Calculated properties

Within DFT (PBE), niobium tetratelluride (NbTe$_4$) in P4/mcc, no. 124 is found to have a volume of the unit cell of 303.4 Å³, a number of atoms in the cell of 10 and a volume per atom of 30.34 Å³.
Ga$_5$Ba$_3$ in P6$_3$/mmc, no. 194 was studied in DFT (r2SCAN), where its unit cell volume equals 443.5 Å³ and its number of formula units Z equals 2.
AuIr$_2$Sc$_4$ in R-3m, no. 166 was studied in r2SCAN+SOC, where its unit cell volume (hexagonal axes) equals 402.8 Å³, its number of formula units Z equals 3 and its volume per atom equals 19.18 Å³.
Within r2SCAN+U, Pt$_2$FeSbO$_8$ in Cmmm, no. 65 is found to have a cell volume V of 264.0 Å³ and a number of formula units Z of 2.
Within DFT (r2SCAN), Rh$_3$ZrGe$_2$ in P6$_3$/mmc, no. 194 is found to have a unit cell volume of 183.5 Å³ and a number of atoms in the cell of 12.
Within DFT (PBEsol), PbSn$_2$Si$_5$ in P-42m, no. 111 is found to have a unit cell volume of 204.2 Å³, a number of atoms in the cell of 8 and a volume per atom of 25.53 Å³.
Al$_4$CoTc in P6$_2$22, no. 180 was studied in DFT (r2SCAN), where its unit cell volume equals 242.5 Å³, its number of atoms in the cell equals 18 and its volume per atom equals 13.47 Å³.
Ni6InPb intermetallic in No. 25 was studied in DFT (PBE), where its cell volume V equals 106.7 Å³ and its number of atoms in the cell equals 8.
dithallium tritelluride (Tl$_2$Te$_3$) in Cc, no. 9 was studied in HSEsol, where its conventional cell volume equals 684.0 Å³ and its number of atoms in the cell equals 20.
Within DFT (r2SCAN), Ca$_3$PCl$_3$ in Pm-3m, no. 221 is found to have a volume of the conventional unit cell (Z = 1) of 183.4 Å³.
Bi$_2$Pb$_2$Te$_4$S in P-3m1, no. 164 was studied in HSE06+D3, where its volume of the unit cell (9 atoms) equals 277.0 Å³.
BeZn4S5 in I-4m2 was studied in DFT (PBEsol), where its cell volume V equals 362.9 Å³ and its number of atoms in the cell equals 20.
Al$_7$Fe$_5$Ho in Imm2, no. 44 was studied in DFT (PBE), where its cell volume V (Z = 2) equals 373.9 Å³.
Within DFT (r2SCAN), BiSc$_4$TeSe$_2$ in I-4m2, no. 119 is found to have a cell volume of 377.1 Å³, a number of atoms in the cell of 16 and a volume per atom of 23.57 Å³.
Cu$_2$Ti in P6/mmm, no. 191 was studied in DFT (PBEsol), where its unit cell volume (Z = 1) equals 38.35 Å³.
Within rev-vdW-DF2, C$_6$H$_{14}$N$_8$NiO$_2$ in P2$_1$/c, no. 14 is found to have a unit cell volume (Z = 2) of 548.4 Å³.